Within r2SCAN meta-GGA, monoclinic Rb<sub>3</sub>Ag<sub>3</sub>F<sub>13</sub> [C2/m, #12] is found to have a largest atom-resolved magnetic moment of 0.34 μ_B, a magnetisation μ<sub>0M</sub> of 0.00 T and an energy of the lowest non-ferromagnetic order relative to the ferromagnetic state of -3 meV per magnetic atom.
Heusler Ni2ZrIn [Fm-3m] was studied in r2SCAN meta-GGA, where its density equals 8.72 g/cm³, its crystal binding energy relative to isolated atoms equals 4.79 eV atom⁻¹ and its total density of states (TDOS) at E<sub>F</sub> equals 0.80 per eV per atom.
TiRuOsGe [P4/nmm] was studied in r2SCAN meta-GGA, where its density equals 12.28 g/cm³, its energy relative to competing phases equals -2 meV/atom, its crystal binding energy relative to isolated atoms equals 6.34 eV atom⁻¹ and its total density of states (TDOS) at E<sub>F</sub> equals 0.01 per eV per atom.
Within r2SCAN meta-GGA, orthorhombic HfMnNi<sub>2</sub>Be<sub>2</sub> [Cmmm, #65] is found to have a density of 8.60 g/cm³, a crystal binding energy relative to isolated atoms of 4.75 eV atom⁻¹ and a total density of states (TDOS) at E<sub>F</sub> of 0.45 per eV per atom.
Within r2SCAN meta-GGA, orthorhombic LuSc<sub>2</sub>RhC<sub>4</sub> [Immm, #71] is found to have an ω<sub>max</sub>(Γ) without LO-TO splitting of 1053 cm⁻¹, a minimum optical vibrational frequency of 125 cm⁻¹ and a root-mean-square vibrational frequency of 448 cm⁻¹.
Within DFT (PBEsol), cubic TiWMoNi [F-43m, #216] is found to have a lowest ω<sub>opt</sub>(Γ) (< 0 if imaginary) of 145.7 cm⁻¹.
trigonal LaCrOsO<sub>6</sub> [P-31c, #163] was studied in r²SCAN+rVV10, where its density equals 6.80 g/cm³, its crystal binding energy relative to isolated atoms equals 6.02 eV atom⁻¹ and its total density of states (TDOS) at E<sub>F</sub> equals 0.432 per eV per atom.
Within SCC-DFTB (tight binding), hcp Ag [P63/mmc] (+3% uniaxial strain along [1-100], other dimensions held) is found to have a lowest ω<sub>opt</sub>(Γ) (< 0 if imaginary) of 39.62 cm⁻¹.
Within DFT (PBEsol), A15 V<sub>3</sub>Ge [Pm-3n, #223] is found to have a bulk modulus of 202 GPa. Experimentally, it has a bulk modulus of 176.7 GPa (A15, 4 K, adiabatic).
Within r²SCAN+rVV10, CsPd2Bi4 [P4/mmm] is found to have a density of 8.78 g/cm³, an energy relative to competing phases of 107 meV/atom, a crystal binding energy relative to isolated atoms of 3.07 eV atom⁻¹ and a total density of states (TDOS) at E<sub>F</sub> of 0.67 per eV per atom.
Within LAK, NbW2 [Fmmm] is found to have a calculated VBM–CBM gap of 0.00 eV.
orthorhombic RbHg<sub>2</sub> [Imma, #74] was studied in r2SCAN meta-GGA, where its formation energy from the elements equals -0.29 eV atom⁻¹.
Within r²SCAN+rVV10, Cs2TlBiBr6 [P21/c] is found to have a formation energy from the elements of -1.38 eV atom⁻¹.
Within r²SCAN+rVV10, TlCuAu4S3 [Ibam] is found to have a mean atomic volume of 20.9 A^3/atom.
Within DFT (PBEsol), tetragonal WCo<sub>2</sub>Ag [P4/mmm, #123] (lattice parameters set to TaCo<sub>2</sub>Ag values) is found to have a lowest ω<sub>opt</sub>(Γ) (< 0 if imaginary) of 55.39 cm⁻¹.
A 2D sheet of BiSbSe<sub>2</sub>Te (bilayer, 0° twist, Se atop Bi) was studied in rVV10, where its interlayer binding energy of the bilayer equals 0.353 J m-2.
Within r2SCAN meta-GGA, cubic Fe<sub>9</sub>Rh<sub>3</sub>Ir<sub>4</sub> [Pm-3m, #221] is found to have a density of 12.28 g/cm³, an energy relative to competing phases of 11 meV/atom and a crystal binding energy relative to isolated atoms of 5.62 eV atom⁻¹.
NaInO2 [R-3m] was studied in DFT-LDA (remark: without LO-TO splitting), where its highest optical phonon frequency at Γ equals 488 cm⁻¹.
Within r²SCAN+U, monoclinic BaCo<sub>3</sub>Al<sub>2</sub>O<sub>7</sub> [Cm, #8] is found to have a net spin moment of 0.23 μ_B/atom.
orthorhombic HfTiN [Cmmm, #65] was studied in MACE-MPA-0 (machine-learned potential), where its bulk modulus equals 210 GPa.
orthorhombic K<sub>2</sub>CdZnSb<sub>2</sub> [Pmma, #51] was studied in r²SCAN+rVV10, where its mean atomic volume equals 32.1 A^3/atom.
tetragonal VSb<sub>2</sub> [I4/mcm, #140] (lattice parameters set to TiSb<sub>2</sub> values) was studied in DFT (PBEsol), where its direction-averaged ρλ equals 15.54 10⁻¹⁶ Ω m², its bulk resistivity × MFP, basal plane equals 17.96 10⁻¹⁶ Ω m² and its ρ × λ parallel to the c axis equals 12.24 10⁻¹⁶ Ω m².
tetragonal Li<sub>2</sub>MgAu<sub>3</sub> [P4/mmm, #123] was studied in r2SCAN meta-GGA, where its formation energy from the elements equals -0.56 eV atom⁻¹.
Within DFT (PBEsol), ZnAgSb [F-43m] is found to have a calculated VBM–CBM gap of 0.00 eV.
tetragonal CuGaAl [P4/nmm, #129] was studied in r2SCAN meta-GGA, where its density equals 5.89 g/cm³, its energy relative to competing phases equals 51 meV/atom, its crystal binding energy relative to isolated atoms equals 3.56 eV atom⁻¹ and its total density of states (TDOS) at E<sub>F</sub> equals 0.20 per eV per atom.
tetragonal Ca<sub>2</sub>FeO<sub>3</sub>Cl [P4/nmm, #129] was studied in DFT (PBE), where its density equals 3.46 g/cm³, its energy relative to competing phases equals 10 meV/atom and its crystal binding energy relative to isolated atoms equals 5.06 eV atom⁻¹.
orthorhombic TlCuThSe<sub>3</sub> [Cmcm, #63] was studied in r2SCAN meta-GGA, where its electronic part of the relative permittivity at the r²SCAN level equals 7.75.
Within G0W0@r²SCAN (with r²SCAN's spin-orbit coupling added), CsCl-type RbCl is found to have a calculated E<sub>g</sub>^dir (G0W0+SOC) of 8.37 eV and a calculated offset of the smallest direct gap above the band gap in G0W0 with SOC of 0.05 eV.
Within r2SCAN meta-GGA, tetragonal BaAl<sub>4</sub> [I4/mmm, #139] is found to have a formation energy from the elements of -0.28 eV atom⁻¹. As measured, it has a formation enthalpy of -28 kcal/mol (298 K).
Within HSE06 hybrid DFT, K2NiAs2 [Cmcm] is found to have a calculated VBM–CBM gap of 1.41 eV.
trigonal NbAlC<sub>2</sub> [P3m1, #156] was studied in PET-OMat-S (machine-learned potential) (remark: without LO-TO splitting), where its highest optical phonon frequency at Γ equals 670 cm⁻¹.
cubic Co<sub>3</sub>Ni [Pm-3m, #221] (double counting: fixed, kelvin: 600) was studied in PBEsol+DMFT at 600 K with a fixed double counting, where its spectral weight on magnetic ions normalised to the total at the poorer edge of the DMFT energy gap, assigned 0 if there is no gap or a broad band sets it equals 0.0 % and its average long-lived magnetic moment of the Co atoms from DMFT equals 0.9 μ_B.